Crystal	Space group	Theory	Result
MgKAs	P4/nmm, #129	PET-OMAD-S (machine-learned potential)	volume of the conventional unit cell 158.1 Å³; number of formula units Z 2
ZnCdMg2S4	P3m1, #156	PET-OMat-S (machine-learned potential)	unit cell volume 185.0 Å³; number of formula units Z 1; volume per atom 23.12 Å³
SnTiPb2O6	I4mm, #107	MACE-MPA-0 (machine-learned potential)	unit cell volume 270.4 Å³; number of formula units Z 2; volume per atom 13.52 Å³
rhombohedral germanium monotelluride	-	AM05	conventional cell volume (hexagonal axes) 158.2 Å³; number of formula units Z 3